| Formula | Space group | Method | Ti 3d partial density of states at the Fermi level per eV per Ti atom | Pd 4d partial density of states at the Fermi level per eV per Pd atom | Al 3p partial density of states at the Fermi level per eV per Al atom |
|---|---|---|---|---|---|
| TiPd9Al2 | P4/mmm | DFT (r2SCAN) | 0.64 | 0.57 | 0.15 |